Simulation summary

- InSbSe₂ [C2/m, No. 12]: DFT-PBEsol unit cell volume (16 atoms) 474.0 Å³